Computed values

According to DFT-r2SCAN, SrPtAl4 in Cmcm has a CIE 1976 lightness of 81, an a* of 4, a b* (CIELAB color) of 1 and a CIELAB chroma C* of 4.

According to DFT-HSE06, the CrAl3(0001) surface in P63/mmc (t_film = 6.8 Å) (remark: doubtful) has a work function of 4.20 eV.

According to DFT-PBEsol, ScPt2In in I-4m2 has a Θ_D (elastic) of 249.9 K.

According to r2SCAN shifted to the HSE06 gap, AcNF in C2/m has a refractive index (589 nm, 27° from c) of 2.20, a refractive index at 589 nm for light polarized along b of 2.38 and a refractive index at 589 nm for light polarized at 21° to a of 2.55.